DFT results

Ba2IrO6 (Fm-3m) was studied in r2SCAN, where its volumetric mass density equals 6.84 g/cc, its formation energy ΔEcp relative to the most competing phases equals 93 meV/atom, its cohesive energy (E_coh) equals 4.88 eV/atom and its DOS at the Fermi level equals 0.47 per eV per atom.

CoRh2 (P4/nmm) was studied in r2SCAN, where its local magnetic moment on Co equals 2.12 μ_B.

Within vdW-DF3-opt1, GaSc2N3 (Cmcm) (Cmcm order with 22% unlike pairs) (remark: doubtful: it includes the strain energy of another functional's geometry) is found to have an energy relative to the ordered Amm2 structure of -24.99 meV/atom.

AlH3 (R-3c) was studied in r2SCAN, where its m*_DOS (electrons) equals 0.35 m0, its effective density of states for electrons at T = 300 K equals 5.2e+18 cm^-3, its gap to the next-higher conduction band equals 3.38 eV, its hole effective mass mh* equals 2.4 m0, its m*_DOS,h equals 15 m0 and its hole effective density of states (Nv) at 300 K equals 1.5e+21 cm^-3.

Within r²SCAN+U, YCoTeO6 (P-31c) is found to have a bulk modulus B of 171 GPa.

Na3Ba2B6O12F (P63/m) was studied in r2SCAN, where its mean on-site interatomic force constant (IFC) for Na equals 58 N/m, its mean on-site interatomic force constant (IFC) for Ba equals 98 N/m, its mean on-site interatomic force constant (IFC) for B equals 653 N/m, its mean on-site interatomic force constant (IFC) for O equals 388 N/m and its mean on-site interatomic force constant (IFC) for F equals 61 N/m.

Te vacancy in HgCdTe2 (Cm) (site 2a at 0.44 0 0.81, in the growth that favours it most) was studied in r²SCAN+rVV10 with HSE06 band edges (remark: further charges may be stable), where its E_form at the VBM (q = +2) equals 0.64 eV and its E_form at the VBM (q = 0) equals 1.41 eV.

W on Ta's site in ScTaO4 (Pnc2) was studied in DD-RSH-CAM (remark: further charges may be stable), where its ε(+1/0) − Ev equals 4.00 eV, its Ec − ε(+1/0) equals 2.35 eV, its ε(0/-1) − Ev equals 4.85 eV, its Ec − ε(0/-1) equals 1.51 eV, its ε(-1/-2) − Ev equals 5.44 eV and its Ec − ε(-1/-2) equals 0.91 eV.

Within HSE06, Nb4MoSi3C8 (P3m1) (+1.6% biaxial strain in the (0001) plane, other dimensions held) (remark: doubtful: the average over energy may be far from the value at the Fermi level itself, and can even change the other way) is found to have a DOS within ~0.4 eV of EF of 0.342 states/eV per atom.

Within r²SCAN with HSE06 band edges, TiRh3 on top of GaN(000-1) (remark: this method failed its lab check) is found to have a φBn of 0.50 eV and a φBp of 2.65 eV.

Ca3CrN3 (Cmcm) was studied in r2SCAN (remark: without LO-TO splitting), where its highest-frequency Γ mode without LO–TO splitting equals 782 1/cm.

Cr3Fe (Pm-3n) was studied in LDA (remark: doubtful; without LO-TO splitting), where its highest-frequency Γ mode without LO–TO splitting equals 313 1/cm.

Within r2SCAN, Sc2CoNiGa4 (Amm2) is found to have a CIE 1976 lightness of 76, an a* value of 1, a colour coordinate b* of 2 and a C*ab of 2.

Ge48Te14Se38 glass was studied in r²SCAN+rVV10 (remark: a learned potential made the glass), where its specific mass equals 4.97 g/cc.

Ni2Ir (Cmcm) was studied in r2SCAN, where its atomic volume equals 12 Å^3/atom.

Within r²SCAN+U, CsNpWO6 (Imma) is found to have a W 5d electron count per atom (filled states) of 2.9, a centroid of the occupied W 5d PDOS (E_VBM = 0) of -5.02 eV, an O 2p electron count per atom (filled states) of 4.7 and a centroid of the occupied O 2p PDOS (E_VBM = 0) of -3.09 eV.

HfTi2O (Cmmm) was studied in r2SCAN, where its formation enthalpy equals -1.6 eV/atom.

Within r²SCAN + SOC, holes in RbCdAuS2 (Pcca) is found to have a thermopower at 600 K for a doping level of 1e+18 cm⁻³ of 599 μV/K, a thermopower at 600 K for a doping level of 1e+19 cm⁻³ of 402 μV/K, a thermopower at 600 K for a doping level of 1e+20 cm⁻³ of 215 μV/K and a thermopower at 600 K for a doping level of 1e+21 cm⁻³ of 90 μV/K.

MgMnCr2Se6 (R3) was studied in r2SCAN, where its plasma energy ħω_p equals 0.32 eV, its rms band velocity at the Fermi level equals 1.78 ×10⁵ m/s, its bulk resistivity × electron mean free path equals 953 ×10⁻¹⁶ Ω m², its minimum unscreened plasma frequency equals 0.32 eV, its maximum plasma frequency equals 0.33 eV and its ρ × λ (best axis) equals 928 ×10⁻¹⁶ Ω m².

Within r2SCAN, Sc3N2S (P63/mmc) is found to have a R(450 nm) of 20 %, a R(550 nm) of 20 %, a R(633 nm) of 33 % and a R(650 nm) of 36 %.

Within HSE06 + SOC, p-type carriers in triclinic CaSi2O5 is found to have a thermopower at 300 K for a doping level of 1e+18 cm⁻³ of 678 μV/K, a thermopower at 300 K for a doping level of 1e+19 cm⁻³ of 480 μV/K, a thermopower at 300 K for a doping level of 1e+20 cm⁻³ of 284 μV/K and a thermopower at 300 K for a doping level of 1e+21 cm⁻³ of 101 μV/K.

Within rev-vdW-DF2, MgFe2O4 (Imma) is found to have a unit-cell edge length a of 5.871 Å, a b-axis lattice constant of 5.969 Å and a c lattice constant of 8.282 Å.

Nd(HSeO3)(SeO3)·2H2O (P212121) was studied in HSE06 (remark: 4f levels left out), where its calculated Eg equals 6.2 eV.

Within r²SCAN+rVV10, C11H7Co2N3O7 (P-1) is found to have a m*h (3° off [1−11]) of 25 m0.